{"compound": "tetragonal GaInS₄Sr", "space_group": "P4/nbm", "method": "MACE-MPA-0 (machine-learned potential)", "cell volume (14 atoms) [Å³]": 359.2, "volume per atom [Å³]": 25.66}